{"compound": "hexagonal Mn3Sn", "space_group": "P63/mmc", "method": "DFT-r2SCAN", "ε1 at 633 nm": -1.6, "imaginary part of the dielectric constant at a wavelength of 633 nm": 19}
{"compound": "CrSbO₄", "space_group": "Cmmm, no. 65", "system": "300 K", "method": "r2SCAN+U", "median vg of heat-carrying phonons along the direction of lowest κ [km s⁻¹]": 2.8, "median lifetime of the phonons responsible for heat conduction along the hardest heat-flow direction [ps]": 22}